When Ca2CdO3 [P-3m1] is calculated with LDA, the unit-cell volume (6 atoms) is 76.83 Å³.
We ran PBEsol on rhombohedral C3 Lu2 N6 [#167] and found that its unit-cell volume (hexagonal axes, Z = 6) is 994.7 Å³ and its volume per atom is 15.07 Å³.
We ran r²SCAN+SOC on TaGeSi [C2/c] and found that its unit-cell volume (12 atoms) is 184.9 Å³.
We ran r2SCAN on monoclinic Co2 Fe1 Ni2 Pt5 [#10] and found that its unit-cell volume is 133.8 Å³, its number of atoms in the cell is 10 and its volume per atom is 13.38 Å³.
When hexagonal Cs2 Se1 [#194] is calculated with PBE, the unit-cell volume (Z = 2) is 261.7 Å³.
We ran r²SCAN+rVV10 on monoclinic Ag1 K1 S2 [#15] and found that its unit-cell volume (16 atoms) is 414.2 Å³ and its volume per atom is 25.89 Å³.
When orthorhombic O8 Si1 Zr3 [#47] is calculated with rigid-ion Morse (force field), the unit-cell volume (12 atoms) is 124.8 Å³.
When monoclinic Mo2 Pt1 Si2 [#12] is calculated with PBEsol, the unit-cell volume is 287.2 Å³, the number of atoms in the cell is 20 and the volume per atom is 14.36 Å³.
We ran vdW-DF-cx on trigonal Co1 N2 [#164] and found that its unit-cell volume is 24.92 Å³ and its number of atoms in the cell is 3.
When HfSe [I41md] is calculated with PET-OMat-S (machine-learned potential), the unit-cell volume (Z = 4) is 155.7 Å³ and the volume per atom is 19.47 Å³.
We ran r2SCAN on hexagonal Al3 Cu1 Ni1 Pd1 Y3 [#174] and found that its unit-cell volume (Z = 1) is 171.1 Å³.
When Ba(VO)2(AsO4)2 [Cc] is calculated with r²SCAN+U, the unit-cell volume is 1573 Å³ and the number of formula units Z is 8.
When trigonal Ga1 O6 Te1 Y1 [#163] is calculated with HSE06, the unit-cell volume (18 atoms) is 219.8 Å³.
When triclinic Ag2 As6 Si1 Sn3 [#1] is calculated with r2SCAN, the unit-cell volume is 315.5 Å³, the number of atoms in the cell is 12 and the volume per atom is 26.29 Å³.
When tetragonal Be2 S1 Te3 Zn2 [#115] is calculated with MACE-MPA-0 (machine-learned potential), the unit-cell volume is 189.6 Å³ and the number of formula units Z is 1.
We ran r²SCANh on monoclinic Bi2 Cl8 Hg3 S2 [#12] and found that its unit-cell volume (30 atoms) is 819.3 Å³.
When tetragonal Rh1 Sc1 W2 [#99] is calculated with r2SCAN, the unit-cell volume is 65.64 Å³ and the number of atoms in the cell is 4.
When Rb2CdGeTe4 [I-42m] is calculated with HSE06, the unit-cell volume (16 atoms) is 588.0 Å³ and the volume per atom is 36.75 Å³.
We ran EAM (force field) on tetragonal Al3 Cu1 [#139] and found that its unit-cell volume (8 atoms) is 124.7 Å³ and its volume per atom is 15.59 Å³.
We ran r2SCAN on hexagonal Co4 Ta1 W1 [#186] and found that its unit-cell volume is 144.2 Å³ and its number of atoms in the cell is 12.
We ran r2SCAN on Ba2CaFeMo2O9 [Pc] and found that its unit-cell volume is 388.5 Å³ and its number of formula units Z is 2.
We ran optB88-vdW on monoclinic Re2 Te8 Ti1 W1 [#6] and found that its unit-cell volume is 323.7 Å³, its number of formula units Z is 1 and its volume per atom is 26.98 Å³.
We ran rev-vdW-DF2 on trigonal Hf1 S4 Sn1 [#164] and found that its unit-cell volume (6 atoms) is 136.1 Å³.
We ran PET-MAD-S 1.6+D3(BJ) (machine-learned potential) on KMg4P3 [P4/mmm] and found that its unit-cell volume (8 atoms) is 184.0 Å³.
We ran r2SCAN on trigonal Co4 Mn1 Ta1 [#156] and found that its unit-cell volume (6 atoms) is 74.64 Å³.
When tetragonal Au1 Hf1 Pt1 [#123] is calculated with r2SCAN, the unit-cell volume (Z = 2) is 106.0 Å³ and the volume per atom is 17.66 Å³.
When cubic Eu [#229] is calculated with PBE, the unit-cell volume (2 atoms) is 84.26 Å³.
When Ca16CuTi15O48 [P-1] is calculated with r²SCANh, the unit-cell volume is 881.6 Å³ and the number of formula units Z is 1.
We ran r2SCAN on rock-salt HfN [Fm-3m] and found that its unit-cell volume (Z = 4) is 91.80 Å³.
When tetragonal Au1 Cd2 Zr1 [#123] is calculated with r2SCAN, the unit-cell volume is 80.82 Å³, the number of atoms in the cell is 4 and the volume per atom is 20.20 Å³.
When tetragonal Br4 Li1 Na1 Rb2 [#99] is calculated with HSE06, the unit-cell volume is 277.7 Å³ and the number of formula units Z is 1.
We ran PBE on tetragonal Ge1 Si2 Sn1 [#115] and found that its unit-cell volume is 99.37 Å³ and its number of formula units Z is 1.